DFT results

compound  symmetry  method  result
Ba₂LaTaO₆  C2/m, monoclinic  r²SCAN  principal EFG component Vzz at the Ba site -6.27 ×10²¹ V/m²; Ba-site field-gradient asymmetry parameter 0.71; Ba NQCC (absolute value) 35.8 MHz; highest zero-field quadrupole resonance frequency of the Ba nuclei 19.3 MHz; principal EFG component Vzz at the La site -5.10 ×10²¹ V/m²; La-site field-gradient asymmetry parameter 0.66
InSnBr2Cl  Imm2  r2SCAN+rVV10  principal EFG component Vzz at the In site -11.2 ×10²¹ V/m²; In-site field-gradient asymmetry parameter 0.75; In NQCC (absolute value) 209 MHz; highest zero-field quadrupole resonance frequency of the In nuclei 33.2 MHz; principal EFG component Vzz at the Sn site -20.6 ×10²¹ V/m²; Sn-site field-gradient asymmetry parameter 0.14
LiGa₂NbO₆  C2/c, monoclinic  r²SCAN  principal EFG component Vzz at the Li site 0.048 ×10²¹ V/m²; Li-site field-gradient asymmetry parameter 0.39; Li NQCC (absolute value) 0.046 MHz; highest zero-field quadrupole resonance frequency of the Li nuclei 0.024 MHz; principal EFG component Vzz at the Ga site -3.06 ×10²¹ V/m²; Ga-site field-gradient asymmetry parameter 0.16
Ba4Pt2Cl  R-3m  r2SCAN+rVV10  principal EFG component Vzz at the Cl site -0.72 ×10²¹ V/m²; Cl-site field-gradient asymmetry parameter 0.00; Cl NQCC (absolute value) 1.43 MHz; highest zero-field quadrupole resonance frequency of the Cl nuclei 0.714 MHz
C9H5CrFO3  P21/c  r2SCAN+rVV10  principal EFG component Vzz at the Cr site 3.81 ×10²¹ V/m²; Cr-site field-gradient asymmetry parameter 0.18; Cr NQCC (absolute value) 13.8 MHz; highest zero-field quadrupole resonance frequency of the Cr nuclei 6.95 MHz; principal EFG component Vzz at the F site 28.1 ×10²¹ V/m²; F-site field-gradient asymmetry parameter 0.17
YPd₁₅Sn₄  P4/mmm, tetragonal  r²SCAN  principal EFG component Vzz at the Y site 0.46 ×10²¹ V/m²; Y-site field-gradient asymmetry parameter 0.00
V4W3Cr2  C2/m  r²SCAN  principal EFG component Vzz at the Cr site 0.67 ×10²¹ V/m²; Cr-site field-gradient asymmetry parameter 0.37; Cr NQCC (absolute value) 2.44 MHz; highest zero-field quadrupole resonance frequency of the Cr nuclei 1.25 MHz
CuNiCoS4  Imma  r²SCAN  principal EFG component Vzz at the Cu site -0.18 ×10²¹ V/m²; Cu-site field-gradient asymmetry parameter 0.90; Cu NQCC (absolute value) 0.938 MHz; highest zero-field quadrupole resonance frequency of the Cu nuclei 0.528 MHz; principal EFG component Vzz at the Ni site -2.47 ×10²¹ V/m²; Ni-site field-gradient asymmetry parameter 0.03
V₄MnGa  P4/mmm, tetragonal  r²SCAN  principal EFG component Vzz at the Mn site -3.19 ×10²¹ V/m²; Mn-site field-gradient asymmetry parameter 0.00; Mn NQCC (absolute value) 25.5 MHz; highest zero-field quadrupole resonance frequency of the Mn nuclei 7.64 MHz; principal EFG component Vzz at the Ga site -4.70 ×10²¹ V/m²; Ga-site field-gradient asymmetry parameter 0.00
KIrIn₃  Pm3̄m, cubic  r²SCAN  principal EFG component Vzz at the K site 0.00 ×10²¹ V/m²; principal EFG component Vzz at the Ir site 0.00 ×10²¹ V/m²; principal EFG component Vzz at the In site -39.2 ×10²¹ V/m²; In-site field-gradient asymmetry parameter 0.00; In NQCC (absolute value) 731 MHz; highest zero-field quadrupole resonance frequency of the In nuclei 122 MHz
Mn₂Pd₅Zn  Pbam, orthorhombic  r²SCAN  principal EFG component Vzz at the Mn site -0.76 ×10²¹ V/m²; Mn-site field-gradient asymmetry parameter 0.56; Mn NQCC (absolute value) 6.04 MHz; highest zero-field quadrupole resonance frequency of the Mn nuclei 1.72 MHz; principal EFG component Vzz at the Zn site 2.17 ×10²¹ V/m²; Zn-site field-gradient asymmetry parameter 0.28
TlNi₃O₆  C2/m, monoclinic  r2SCAN+U  principal EFG component Vzz at the Tl site -38.4 ×10²¹ V/m²; Tl-site field-gradient asymmetry parameter 0.50
Ba₈RhPdAg₂  P2/m, monoclinic  r²SCAN  principal EFG component Vzz at the Ag site 2.50 ×10²¹ V/m²; Ag-site field-gradient asymmetry parameter 0.60
SrCaSn6  P-6m2  r²SCAN  principal EFG component Vzz at the Sr site 2.57 ×10²¹ V/m²; Sr-site field-gradient asymmetry parameter 0.00; Sr NQCC (absolute value) 18.9 MHz; highest zero-field quadrupole resonance frequency of the Sr nuclei 3.16 MHz; principal EFG component Vzz at the Ca site 0.83 ×10²¹ V/m²; Ca-site field-gradient asymmetry parameter 0.00
Mn₂OF₃  Pnma, orthorhombic  r2SCAN+U  principal EFG component Vzz at the O site -6.92 ×10²¹ V/m²; O-site field-gradient asymmetry parameter 0.39; O NQCC (absolute value) 4.28 MHz; highest zero-field quadrupole resonance frequency of the O nuclei 1.25 MHz
Sc4SnS2  Cmcm  r²SCAN  principal EFG component Vzz at the Sn site 8.17 ×10²¹ V/m²; Sn-site field-gradient asymmetry parameter 0.75; principal EFG component Vzz at the S site -1.32 ×10²¹ V/m²; S-site field-gradient asymmetry parameter 0.50; S NQCC (absolute value) 2.21 MHz; highest zero-field quadrupole resonance frequency of the S nuclei 1.15 MHz